Compound & Space group & Functional & Remark & Heat of formation [eV per atom] & experiment \\
\hline
cubic Laves phase YFe$_2$ & - & r²SCAN+D3 & - & 0.0 & - \\
LaMn$_9$Si$_4$ & I4/mcm & r²SCAN & - & -0.3 & - \\
LaIn$_3$ & Pm$\bar{3}$m & r²SCAN+D4 & - & -0.6 & formation enthalpy -49.94 kcal/mol (AuCu3 type, 298 K, DTA) \\
HfTaSi & Pnma & AM05 & - & -0.8 & - \\
La$_2$Rh$_4$PdGe$_3$ & P$\bar{4}$m2 & r²SCAN & - & -0.9 & - \\
Cr$_2$SiO$_4$ & Fddd & revTPSS & - & -2.0 & - \\
ThCu2P2 & P-3m1 & LAK & - & -0.9 & - \\
NaLaHf2O6 & P4/mmm & SevenNet-l3i5 (machine-learned potential) & - & -3.3 & - \\
andradite garnet Ca$_3$Fe$_2$Si$_3$O$_{12}$ & - & r²SCAN & - & -2.9 & formation enthalpy -5761.6 kJ/mol (andradite, 298 K) \\
MgZn$_5$Ga$_8$ & I$\bar{4}$ & r²SCAN & - & 0.0 & - \\
NiPd$_4$AlP & P4/mmm & r²SCAN & - & -0.6 & - \\
V$_5$Al$_2$C$_3$ & R$\bar{3}$m & rVV10+SOC & doubtful: it includes the strain energy of another functional's geometry & -0.5 & - \\
Sn3SiO8 & P3m1 & PBEsol & - & -1.6 & - \\
Zn$_3$(PO$_4$)$_2$ & P2$_1$/c & r²SCAN & - & -2.1 & Zn3(PO4)2 (phase not stated): formation enthalpy -2892 kJ/mol (298 K) \\
Pt$_2$VSe$_6$ & P2$_1$/m & r²SCAN+rVV10 & - & -0.5 & - \\
Mg$_3$Hg$_4$S$_5$Se$_2$ & R3m & PET-OMAD-S (machine-learned potential) & - & -0.7 & - \\
wurtzite-derived Mg$_2$PN$_3$ & - & r²SCAN & - & -1.1 & - \\
CsBeAs & P63/mmc & PBEsol & - & -0.3 & - \\
Ba$_8$Al$_3$ & P$\bar{1}$ & r²SCAN & - & -0.1 & - \\
FeV2O6 & P21/c & r²SCAN+U & - & -2.2 & FeV2O6 (phase not stated): formation enthalpy -1899 kJ/mol, or -2.187 eV/atom (298 K) \\
InBiS2 & R3m & HSE06 & doubtful: it includes the strain energy of another functional's geometry & -0.3 & - \\
Na$_2$AcBiSe$_4$ & P2/m & PBEsol & - & -1.2 & - \\
Ba$_3$PaPu$_2$O$_9$ & C2/m & r²SCAN & - & -3.4 & - \\
YNiGeSi & Cmcm & r²SCAN-L & doubtful: it includes the strain energy of another functional's geometry & -0.8 & - \\